orthorhombic BiSeBr (bismuth selenobromide) (Pnma); r2SCAN+rVV10; unit cell volume: 357.4 Å³; number of atoms in the cell: 12